At the GFN1-xTB (tight binding) level, GeSi$_2$C$_2$ (R3m) (remark: doubtful: it relaxed to a cell whose proportions differ from the given one's by over 8%) shows a cell volume (hexagonal axes) of 427.4 Å³, a number of atoms in the cell of 30 and a volume per atom of 14.25 Å³.
According to r2SCAN meta-GGA, Mg$_2$Nb$_5$Ir$_5$Zn$_3$Sb$_2$ (Imm2) has a cell volume of 593.6 Å³ and a number of formula units Z of 2.